We ran r2SCAN meta-GGA on Co4ZnGa11 in P2/m and found that its unit cell volume (16 atoms) is 243.7 Å³ and its volume per atom is 15.23 Å³.
We ran GGA-PBEsol on TiNbCAs in P6̄m2 and found that its unit cell volume is 107.4 Å³ and its number of formula units Z is 2.
When FeO (iron(II) oxide) in Cccm is calculated with r2SCAN+U, the unit cell volume is 293.8 Å³ and the number of formula units Z is 12.
We ran r2SCAN+rVV10 on KAsH2 in C2 and found that its unit cell volume is 163.3 Å³ and its number of atoms in the cell is 8.
When AgPtAsS₂ in Cmc2₁ is calculated with r2SCAN meta-GGA, the unit cell volume (20 atoms) is 387.8 Å³.
We ran r2SCAN meta-GGA on Sc3As2Se in Immm and found that its unit cell volume (Z = 2) is 245.5 Å³ and its volume per atom is 20.46 Å³.
When Zn₃Sb₂ (trizinc diantimonide) in Pn3̄m is calculated with r2SCAN meta-GGA, the unit cell volume is 247.7 Å³ and the number of formula units Z is 2.
We ran vdW-DF-cx on Y3O3SeCl in R-3m and found that its unit cell volume (hexagonal axes) is 853.4 Å³, its number of atoms in the cell is 48 and its volume per atom is 17.78 Å³.
We ran GGA-PBEsol on Sc2Ga4YAlN8 in I-4m2 and found that its unit cell volume (32 atoms) is 408.0 Å³.
We ran r2SCAN meta-GGA on TlBa₆Zr₆TaO₂₁ in R3̄ and found that its unit cell volume (hexagonal axes, 105 atoms) is 1538 Å³.
When NbCo₂B (niobium cobalt boride) in Cmcm is calculated with r2SCAN meta-GGA, the unit cell volume is 174.7 Å³ and the number of atoms in the cell is 16.
We ran BLYP on Na₂ZnGe₂S₆ in Cc (remark: it relaxed far from the starting structure) and found that its unit cell volume is 1152 Å³, its number of atoms in the cell is 44 and its volume per atom is 26.18 Å³.
When PdTeS in C2/m is calculated with r2SCAN meta-GGA, the unit cell volume is 270.8 Å³ and the number of atoms in the cell is 12.
We ran rev-vdW-DF2 on tetragonal trinickel phosphide and found that its unit cell volume (32 atoms) is 346.9 Å³.
We ran r2SCAN meta-GGA on InPF₆ in R3̄m and found that its unit cell volume (hexagonal axes) is 360.2 Å³ and its number of formula units Z is 3.
When intermetallic W₄Ru₆NiPt in P1 is calculated with r2SCAN meta-GGA, the unit cell volume is 171.7 Å³, the number of atoms in the cell is 12 and the volume per atom is 14.31 Å³.
We ran PET-OMAD-S (machine-learned potential) on intermetallic Ti₄ZnRh in P4/nmm and found that its unit cell volume (12 atoms) is 183.5 Å³.
We ran r2SCAN meta-GGA on phi-AgIn₂ and found that its unit cell volume (12 atoms) is 269.3 Å³.
When InAlO₃ (indium aluminum oxide) in R3c is calculated with PW91, the unit cell volume (hexagonal axes, Z = 6) is 316.7 Å³.
We ran r2SCAN+U on Fe₃O₂F₄ in P4₂/mnm and found that its unit cell volume is 203.0 Å³, its number of formula units Z is 2 and its volume per atom is 11.28 Å³.
When NbGeAs in P4/nmm is calculated with r2SCAN+rVV10, the unit cell volume (Z = 2) is 101.3 Å³.
We ran r2SCAN+rVV10 on Ge₂Te in Cmcm and found that its unit cell volume (12 atoms) is 333.5 Å³ and its volume per atom is 27.79 Å³.
We ran r2SCAN meta-GGA on Cu₂B₂Se₃S in C2 and found that its unit cell volume is 258.2 Å³ and its number of formula units Z is 2.
We ran MACE-MPA-0+D3(BJ) (machine-learned potential) on orthorhombic barium bromide and found that its unit cell volume (12 atoms) is 404.8 Å³ and its volume per atom is 33.73 Å³.
We ran rVV10 on CdHgSb₄S₈ in C2/m and found that its unit cell volume (28 atoms) is 710.0 Å³.
When K₃Mg₂BiO₆ (potassium magnesium bismuth oxide) in C2/m is calculated with r2SCAN meta-GGA, the unit cell volume (24 atoms) is 327.0 Å³ and the volume per atom is 13.62 Å³.
When Ag₄ZnS₃ (silver zinc sulfide) in P1 is calculated with r2SCAN+rVV10, the unit cell volume (80 atoms) is 1566 Å³ and the volume per atom is 19.58 Å³.
When intermetallic AgCu₂Al in Pmmn is calculated with r2SCAN meta-GGA, the unit cell volume (Z = 2) is 108.8 Å³.
We ran GGA-PBE on CrGeTe₂ in Pnnm and found that its unit cell volume (8 atoms) is 203.8 Å³.
When intermetallic Ir₂Ni in Cmcm is calculated with HSE06 hybrid DFT, the unit cell volume (Z = 4) is 154.9 Å³.
We ran GGA-PBE on InAlN₂ (indium aluminum nitride) in Pmn2₁ and found that its unit cell volume is 104.6 Å³ and its number of formula units Z is 2.
When RbIrSbO₆ in P312 is calculated with MACE-MPA-0 (machine-learned potential), the unit cell volume (Z = 1) is 164.0 Å³.